compound & space group & functional & result \\
\hline
CeYSeS & R3m & DFT-r2SCAN & Fermi-level DOS projected onto Ce 5d orbitals (per eV per Ce atom) 0.63; Fermi-level DOS projected onto Ce 4f orbitals (per eV per Ce atom) 0.76; Fermi-level DOS projected onto Y 4d orbitals (per eV per Y atom) 0.56; Fermi-level DOS projected onto Se 4p orbitals (per eV per Se atom) 0.056; Fermi-level DOS projected onto S 3p orbitals (per eV per S atom) 0.044 \\
silver bismuth iridium oxide AgBi2IrO8 & Cmmm & DFT-r2SCAN & Fermi-level DOS projected onto Ag 4d orbitals (per eV per Ag atom) 0.20; Fermi-level DOS projected onto Bi 6s orbitals (per eV per Bi atom) 0.091; Fermi-level DOS projected onto Bi 6p orbitals (per eV per Bi atom) 0.017; Fermi-level DOS projected onto Ir 5d orbitals (per eV per Ir atom) 0.23; Fermi-level DOS projected onto O 2p orbitals (per eV per O atom) 0.11 \\
barium rhodium arsenide BaRh3As2 & C2/m & DFT-r2SCAN & Fermi-level DOS projected onto Ba 5d orbitals (per eV per Ba atom) 0.45; Fermi-level DOS projected onto Rh 4d orbitals (per eV per Rh atom) 0.63; Fermi-level DOS projected onto As 4s orbitals (per eV per As atom) 0.022; Fermi-level DOS projected onto As 4p orbitals (per eV per As atom) 0.38 \\
TiCuGe & Pnma & DFT-r2SCAN & Fermi-level DOS projected onto Ti 3d orbitals (per eV per Ti atom) 1.40; Fermi-level DOS projected onto Cu 3d orbitals (per eV per Cu atom) 0.13; Fermi-level DOS projected onto Ge 4s orbitals (per eV per Ge atom) 0.007; Fermi-level DOS projected onto Ge 4p orbitals (per eV per Ge atom) 0.11 \\
CaAg3In3 & Pmmn & DFT-r2SCAN & Fermi-level DOS projected onto Ca 3d orbitals (per eV per Ca atom) 0.30; Fermi-level DOS projected onto Ag 4d orbitals (per eV per Ag atom) 0.042; Fermi-level DOS projected onto In 5s orbitals (per eV per In atom) 0.072; Fermi-level DOS projected onto In 5p orbitals (per eV per In atom) 0.36 \\
ordered Ba0.5Sr0.5Sn0.5Ge0.5 & Amm2 & DFT-r2SCAN & Fermi-level DOS projected onto Ba 5d orbitals (per eV per Ba atom) 0.40; Fermi-level DOS projected onto Sr 4d orbitals (per eV per Sr atom) 0.26; Fermi-level DOS projected onto Sn 5s orbitals (per eV per Sn atom) 0.018; Fermi-level DOS projected onto Sn 5p orbitals (per eV per Sn atom) 0.17; Fermi-level DOS projected onto Ge 4s orbitals (per eV per Ge atom) 0.025; Fermi-level DOS projected onto Ge 4p orbitals (per eV per Ge atom) 0.19 \\
Nb3Ga2C & P4132 & DFT-r2SCAN & Fermi-level DOS projected onto Nb 4d orbitals (per eV per Nb atom) 0.43; Fermi-level DOS projected onto Ga 4s orbitals (per eV per Ga atom) 0.012; Fermi-level DOS projected onto Ga 4p orbitals (per eV per Ga atom) 0.074; Fermi-level DOS projected onto C 2p orbitals (per eV per C atom) 0.060 \\
Sc-Fe-In compound ScFe4In & F-43m & DFT-r2SCAN & Fermi-level DOS projected onto Sc 3d orbitals (per eV per Sc atom) 0.64; Fermi-level DOS projected onto Fe 3d orbitals (per eV per Fe atom) 0.82; Fermi-level DOS projected onto In 5s orbitals (per eV per In atom) 0.019; Fermi-level DOS projected onto In 5p orbitals (per eV per In atom) 0.55 \\
Pd-Al compound Pd8Al & I4/mmm & DFT-r2SCAN & Fermi-level DOS projected onto Pd 4d orbitals (per eV per Pd atom) 1.21; Fermi-level DOS projected onto Al 3p orbitals (per eV per Al atom) 0.16 \\
lanthanum manganese carbide LaMn2C2 & I4/mmm & DFT-r2SCAN & Fermi-level DOS projected onto La 5d orbitals (per eV per La atom) 0.53; Fermi-level DOS projected onto La 4f orbitals (per eV per La atom) 0.11; Fermi-level DOS projected onto Mn 3d orbitals (per eV per Mn atom) 0.66; Fermi-level DOS projected onto C 2p orbitals (per eV per C atom) 0.13 \\
Ca-Ni-In compound Ca8NiIn2 & C2/m & DFT-r2SCAN & Fermi-level DOS projected onto Ca 3d orbitals (per eV per Ca atom) 0.49; Fermi-level DOS projected onto Ni 3d orbitals (per eV per Ni atom) 0.25; Fermi-level DOS projected onto In 5s orbitals (per eV per In atom) 0.015; Fermi-level DOS projected onto In 5p orbitals (per eV per In atom) 0.62 \\
Pd8AsTe2 & C2/m & DFT-r2SCAN & Fermi-level DOS projected onto Pd 4d orbitals (per eV per Pd atom) 0.28; Fermi-level DOS projected onto As 4s orbitals (per eV per As atom) 0.096; Fermi-level DOS projected onto As 4p orbitals (per eV per As atom) 0.35; Fermi-level DOS projected onto Te 5s orbitals (per eV per Te atom) 0.069; Fermi-level DOS projected onto Te 5p orbitals (per eV per Te atom) 0.42 \\
ordered ZrCuGe0.5Si0.5As & P-4m2 & DFT-r2SCAN & Fermi-level DOS projected onto As 4p orbitals (per eV per As atom) 0.090 \\
Tb-Zr-Al compound Tb4ZrAl15 & R-3m & DFT-r2SCAN & Fermi-level DOS projected onto Tb 5d orbitals (per eV per Tb atom) 0.34; Fermi-level DOS projected onto Zr 4d orbitals (per eV per Zr atom) 0.48; Fermi-level DOS projected onto Al 3p orbitals (per eV per Al atom) 0.15 \\
platinum gallium germanide Pt3Ga5Ge & C2/c & DFT-r2SCAN & Fermi-level DOS projected onto Pt 5d orbitals (per eV per Pt atom) 0.24; Fermi-level DOS projected onto Ga 4s orbitals (per eV per Ga atom) 0.13; Fermi-level DOS projected onto Ga 4p orbitals (per eV per Ga atom) 0.31; Fermi-level DOS projected onto Ge 4s orbitals (per eV per Ge atom) 0.11; Fermi-level DOS projected onto Ge 4p orbitals (per eV per Ge atom) 0.37 \\
V-W compound V8W & I4/mmm & DFT-r2SCAN & Fermi-level DOS projected onto V 3d orbitals (per eV per V atom) 1.21; Fermi-level DOS projected onto W 5d orbitals (per eV per W atom) 0.55 \\